Simulation summary

formula	space group	functional	result
ZrTi2Ga	P2/m	r2SCAN	Zr 4d partial density of states at the Fermi level per eV per Zr atom 0.95; Ti 3d partial density of states at the Fermi level per eV per Ti atom 0.99; Ga 4s partial density of states at the Fermi level per eV per Ga atom 0.015; Ga 4p partial density of states at the Fermi level per eV per Ga atom 0.20
ScIr5Al4	P4/mmm	r2SCAN	Sc 3d partial density of states at the Fermi level per eV per Sc atom 0.46; Ir 5d partial density of states at the Fermi level per eV per Ir atom 0.33; Al 3p partial density of states at the Fermi level per eV per Al atom 0.097
CrRuIr2	P4/mmm	r2SCAN	Cr 3d partial density of states at the Fermi level per eV per Cr atom 0.64; Ru 4d partial density of states at the Fermi level per eV per Ru atom 0.90; Ir 5d partial density of states at the Fermi level per eV per Ir atom 0.49
YAuGeTe3	Cmcm	r2SCAN+rVV10	Y 4d partial density of states at the Fermi level per eV per Y atom 0.049; Au 5d partial density of states at the Fermi level per eV per Au atom 0.071; Ge 4s partial density of states at the Fermi level per eV per Ge atom 0.006; Ge 4p partial density of states at the Fermi level per eV per Ge atom 0.14; Te 5s partial density of states at the Fermi level per eV per Te atom 0.001; Te 5p partial density of states at the Fermi level per eV per Te atom 0.14